r2SCAN predicts that Li2BaMg2Ge2 in R-3m (remark: metallic, and in good metals electrons carry most of the heat) has an electronic contribution to the thermal conductivity (WF law, PBEsol, 300 K) of 10 W/(m K), a B/G of 1.22, a longitudinal speed of sound of 4.86 km s⁻¹, a sound velocity v_T (shear mode) of 3.04 km s⁻¹, a mean sound speed of 3.35 km s⁻¹, a Debye temperature θ_D of 352 K and a glass limit of κ_lat of 0.76 W/(m K). LDA predicts that Rh4GaAlSn2 in Pmmm (on the lattice of Co4GaAlSn2) has a DOS near E_F (about ±0.2 eV) of 0.703 states/eV per atom. r2SCAN+rVV10 with HSE06 band edges gives F on S's site in Sr6SeS5 in C2/m (site 4h at 0 0.17 0.5, in the growth that favours it most) an E_form at the VBM (q = +1) of -2.08 eV, an E_form at the VBM (q = 0) of 1.16 eV and an E_form at the VBM (q = -1) of 4.89 eV. PET-OMAD-S (machine-learned potential) predicts that GaScYLaC in No. 47 (3/3 superlattice) has a formation energy per atom of -0.43 eV atom⁻¹. r2SCAN predicts that Al3ZnLa3Ge2 in No. 189 has a reflectance dip wavelength of 580 nm and a dip reflectivity R_dip of 57 %. Boltzmann equation in the hybrid HSE06 predicts that SnIn2ZnO6 in No. 146 has a κ_C/(κ_P + κ_C) at 300 K (phonon BTE, HSE06) of 5.20 %, a HSE06 Boltzmann-transport lattice thermal conductivity anisotropy (highest/lowest direction) at 300 K of 1.09, a phonon thermal conductivity κ_ph in the direction where it is lowest, from the Boltzmann equation with HSE06 at 300 K of 5.88 W/(m K), an average phonon linewidth-to-frequency ratio at 300 K from the Boltzmann transport equation with HSE06 of 2.22 % and an average lattice thermal conductivity at 300 K (HSE06) of 6.24 W/(m K). r2SCAN predicts that Sc4Pt2AgGa in R-3m has an absorption cross section per unit volume of a small sphere in water from 400 to 700 nm of 23 μm²/μm³ and an absorption cross section per unit volume of a small sphere in water from 700 to 1350 nm of 9.0 μm²/μm³. r2SCAN predicts that GaPd4Sc2Si in No. 38 has an atomic volume of 16.2 A^3/atom.